## Heusler Ni2NbAl
DFT-PBE results
unit-cell volume (Z = 4): 215.4 Å³

## orthorhombic SnTe2 (tin ditelluride) in Pnnm, #58
MACE-MPA-0 (machine-learned potential) results
remark: doubtful: it relaxed to a cell whose proportions differ from the given one's by over 8%
conventional cell volume: 224.7 Å³
number of formula units Z: 2